DFT results

When GeSb4S7 in P-3m1, #164 is calculated with r2SCAN+rVV10, the unit cell volume is 281.7 Å³ and the number of atoms in the cell is 12. We ran r2SCAN meta-GGA on SrAg2P2 in I4/mmm, #139 and found that its unit cell volume is 201.3 Å³, its number of formula units Z is 2 and its volume per atom is 20.13 Å³.